Simulation summary

When electrons as charge carriers in CuAu-ordered CuAlSe2 is calculated with HSE06+SOC, the Seebeck coefficient at 900 K and a carrier concentration of 1e+18 cm⁻³ is -456 μV K⁻¹, the Seebeck coefficient at 900 K and a carrier concentration of 1e+19 cm⁻³ is -264 μV K⁻¹ and the Seebeck coefficient at 900 K and a carrier concentration of 1e+20 cm⁻³ is -120 μV K⁻¹.

When mobile holes (h⁺) in BiMgO3 [R3] is calculated with HSE06+SOC, the Seebeck coefficient at 900 K and a carrier concentration of 1e+18 cm⁻³ is 783 μV K⁻¹, the Seebeck coefficient at 900 K and a carrier concentration of 1e+19 cm⁻³ is 585 μV K⁻¹, the Seebeck coefficient at 900 K and a carrier concentration of 1e+20 cm⁻³ is 387 μV K⁻¹ and the Seebeck coefficient at 900 K and a carrier concentration of 1e+21 cm⁻³ is 188 μV K⁻¹.